Within PBE, the nickel hafnium titanium oxide Ni₂HfTiO₆ (R3, #146) (remark: another spin order may be lower) is found to have a net magnetic moment of 4.0 μB/formula unit.
Within r2SCAN+U, Cu23MnO24 (P-1) is found to have a total magnetic moment of 0.00 μB/formula unit.
Within r²SCAN, Co5Pd3Si2Ge2 (Pmm2) (remark: another spin order may be lower) is found to have a net moment m per formula unit of 3.16 μ_B.
Within r²SCAN, the rubidium tin telluride RbSnTe₂ (I4/mcm, #140) is found to have a magnetic moment of 0.00 μB per formula unit.
Within r²SCAN, the magnesium copper silicide Mg₄Cu₃Si₂ (P312, #149) is found to have a total magnetization of 0.00 μB per formula unit.
NbVCrCo intermetallic (I4/mmm, #139) was studied in BEEF-vdW (remark: another spin order may be lower), where its net magnetic moment equals 1.06 μB per formula unit.
Within HSE06, the yttrium zirconium oxide Y₄Zr₃O₁₂ (P-1, #2) is found to have a magnetic moment of 0.00 μB per formula unit.
Within B3LYP, Zn₂SiS₄ (I-4, #82) is found to have a magnetic moment per formula unit of 0.00 μB.
the indium gallium aluminum oxide InGa₂AlO₆ (C2/c, #15) was studied in PBEsol, where its total spin moment per formula unit equals 0.00 μB.
Within r²SCAN, Rh3Sn (P63/mmc) is found to have a total spin moment of 0.00 μB per formula unit.
Within r2SCAN+rVV10, the zirconium gold germanide ZrAuGe₂ (P4/mmm, #123) is found to have a net magnetic moment of 0.00 μB per formula unit.
Within r2SCAN+rVV10, BAsO₃ (R3c, #161) is found to have a total spin moment per formula unit of 0.00 μB.
C4H14N2O10S2V (P-1) was studied in r2SCAN+U+rVV10, where its total spin moment equals 1.00 μB/formula unit.
Within r2SCAN+U, the sodium chromium chloride Na₃CrCl₆ (P-31c, #163) (remark: the magnetic order is undecided) is found to have a total spin moment per formula unit of 3.0 μB.
Within r²SCAN, Mn5Fe2 (C2/m) is found to have a magnetic moment of 0.00 μB/formula unit.
cubic Co₃O₄ was studied in PBE (remark: in its own antiferromagnetic order), where its total magnetic moment equals 0.00 μB/formula unit.